Compound	Space group	Theory	Shear modulus G [GPa]	Elastic modulus (E) [GPa]	Poisson's ratio σ	ρ [g/cc]	Modulus of hydrostatic compression [GPa]	A_U
NiAu₂InO₆ (nickel gold indium oxide)	C2/c, no. 15	r2SCAN+U	60.2	158	0.32	9.29	124	3.2
molybdenum ferrite	C2/m, no. 12	r2SCAN+U	57.1	155	0.36	5.64	182	0.02